AgBr4CoRb (P21/m) by r²SCAN+U+rVV10 -> volume of the conventional unit cell 418.9 Å³, number of formula units Z 2